First-principles data

At the r2SCAN+rVV10 level, Fe1 Ge1 O2 (P4/nmm, tetragonal) (remark: not the ground state) shows a magnetization M of 1.0 μB per atom.
At the r2SCAN+rVV10 level, monoclinic Bi2O3(10-1) with a cubic Si(100) overlayer shows an ideal work of separation (W_sep) of 1.39 J m⁻², a shortest interfacial contact distance of 1.64 angstrom and an interfacial dipole energy of 1.63 eV.
At the r2SCAN level, Ag1 Ga1 Ti2 (P4/mmm, tetragonal) shows a mean net atomic charge of Ti from Bader analysis of 1.05 e, a mean net atomic charge of Ag from Bader analysis of -1.00 e and a mean net atomic charge of Ga from Bader analysis of -1.10 e.
At the r2SCAN+rVV10 level, Rb2LiSb (Cmcm) shows a main component V_zz of the EFG tensor at Rb of -2.86 ×10²¹ V/m², a η of the EFG at Rb of 0.71, a magnitude of e²qQ/h at the Rb site of 9.24 MHz, a position of the highest-frequency peak in the rubidium NQR spectrum of 5.00 MHz, a main component V_zz of the EFG tensor at Li of -0.37 ×10²¹ V/m² and a η of the EFG at Li of 0.03.